{"compound": "SnCu3Se3S", "space_group": "Cm, no. 8", "method": "DFT-r2SCAN", "unscreened Drude plasma energy [eV]": 2.92, "lowest plasmon energy [eV]": 16.69, "total solar absorptance of an opaque surface [%]": 69, "visible light transmittance of a 10 nm film [%]": 63, "hyperbolic bandwidth [eV]": 0.00, "mean imaginary part of the interband dielectric function from 800 to 2500 nm": 6.5}
{"compound": "ordered Sc0.75Al0.25N", "space_group": "C2/m, no. 12", "method": "DFT-r2SCAN", "lowest Γ-point phonon frequency excluding acoustic modes (imaginary reported as negative) [cm-1]": 192.9, "orientation-averaged phonon thermal conductivity at 300 K [W m-1 K-1]": 13.65, "mean κ_lat of the monoisotopic crystal at T = 300 K [W m-1 K-1]": 13.65}
{"compound": "Os5Sc2B4", "space_group": "Pbam, no. 55", "method": "DFT-r2SCAN", "formation energy per atom [eV/atom]": -0.5}
{"compound": "NaCl-type GdAs", "method": "r2SCAN+rVV10", "intensity reflection coefficient at 450 nm [%]": 33, "intensity reflection coefficient at 550 nm [%]": 36, "intensity reflection coefficient at 633 nm [%]": 37, "intensity reflection coefficient at 650 nm [%]": 38}
{"compound": "ordered TlI0.5Cl0.5", "space_group": "R3m, no. 160", "method": "DFT-HSE06", "theoretical minimum direct band gap [eV]": 2.88, "theoretical energy gap including spin-orbit interaction [eV]": 2.37, "theoretical lowest direct bandgap including spin-orbit interaction [eV]": 2.55}
{"compound": "MgSc3", "space_group": "Immm, no. 71", "method": "DFT-r2SCAN", "hyperbolic bandwidth [eV]": 0.00, "mean imaginary part of the interband dielectric function from 800 to 2500 nm": 30}
{"compound": "SnAlHf4C2", "space_group": "P-6m2, no. 187", "method": "DFT-r2SCAN", "electric field gradient Vzz at C [×10²¹ V/m²]": 0.20, "asymmetry parameter of the electric field gradient at C": 0.00}
{"compound": "alpha-CaSiN2", "lab value": "optical gap 4.16 eV (orthorhombic, approximate value, diffuse reflection spectrum)", "method": "DFT (LDA)", "theoretical minimum direct band gap [eV]": 3.50}
{"compound": "CaC2", "space_group": "I4/mmm", "lab value": "formation enthalpy -59.8 kJ/mol, or -0.207 eV/atom (C11, 298 K)", "method": "revTPSS", "formation energy per atom [eV/atom]": -0.1}
{"compound": "KLi3Ca4Cl12", "space_group": "Im-3", "method": "r2SCAN+rVV10", "potassium 3p occupation number per atom": 6.0, "occupied K 3p band center relative to the valence band maximum [eV]": -11.62, "chlorine 3p occupation number per atom": 5.8, "occupied Cl 3p band center relative to the valence band maximum [eV]": -1.17}
{"compound": "Hg2PBrCl", "space_group": "C2/m, no. 12", "system": "Cl-site F (FCl), equilibrated with the crystal's decomposition phases", "method": "r2SCAN+rVV10 with HSE06 band edges", "formation energy (EF = Eg/2) [eV]": 1.05}
{"compound": "Cu(001) on CaMoO4(001) (scheelite structure)", "method": "r2SCAN+rVV10", "interlayer distance at the interface [Å]": 1.95}